Crystal & Theory & Interface energy [J/m²] \\
\hline
ErAu2 on c-BN(001) & r²SCAN & 3.86 \\
Pt$_{3}$Sn contact to 4H-SiC(000$\bar{1}$) & r²SCAN & -0.05 \\
Er$_{5}$Si$_{3}$ contact to Si(001) & r²SCAN & 0.71 \\
ZrCu$_{5}$ contact to 6H-SiC(0001) & r²SCAN & 1.44 \\
TaIr contact to 4H-SiC(0001) & r²SCAN & 0.72 \\
Zn contact to Ge(110) & r²SCAN & 0.731 \\
Ni2Ge on ZnS(110) & r²SCAN & 1.27 \\
NbAu$_{2}$ contact to AlGaAs$_{2}$(110) & r²SCAN & 1.15 \\
WGe$_{2}$ contact to AlAs(001) & r²SCAN & 1.46 \\
Pt contact to CdTe(110) & r²SCAN & 0.49 \\
Ag$_{3}$In contact to CdZnTe$_{2}$(001) & r²SCAN & 0.46 \\
Mg$_{2}$La contact to GaN(000$\bar{1}$) & r²SCAN & -0.33 \\
TiAl contact to H-terminated diamond(111) & r²SCAN & 0.72 \\
V$_{3}$Rh contact to BeTe(001) & r²SCAN & 1.35 \\
Ni$_{3}$Ge contact to Si(001) & r²SCAN & 0.15 \\
TaIr$_{3}$ contact to BP(001) & r²SCAN & 1.91 \\
Ti$_{2}$N contact to Ge(001) & r²SCAN & 0.96 \\
RuGa contact to 3C-SiC(110) & r²SCAN & 1.58 \\
PdSi contact to Si(001), with S segregation & r²SCAN & 0.88 \\
NbCr$_{2}$ contact to InGaP$_{2}$(110) & r²SCAN & 0.42 \\
Zr$_{5}$Si$_{3}$ contact to AlN(0001) & r²SCAN & 2.13 \\
VCoSi contact to Ge(001) & r²SCAN & 1.74 \\
Ni$_{4}$B$_{3}$ contact to GaAs(001) & r²SCAN & 1.36 \\
IrSi on β-Ga2O3(001) & r²SCAN & 0.81 \\
YNi$_{3}$ contact to GaAs(001) & r²SCAN & -0.70 \\
Sc3RuC4 on AlP(110) & r²SCAN & 0.15 \\
Ca$_{5}$Si$_{3}$ contact to c-BN(001) & r²SCAN & 3.06 \\
GdSi$_{2}$ contact to AlN(10$\bar{1}$0) & r²SCAN & 1.70 \\
Ti$_{3}$AlC$_{2}$ contact to AlGaAs$_{2}$(001) & r²SCAN & 0.10 \\
La contact to GaAs(001) & r²SCAN & -4.19 \\
RhPb on AlGaN2(0001) & r²SCAN & 1.46 \\
Ti3SiC2 on 6H-SiC(0001) & r²SCAN & 0.59 \\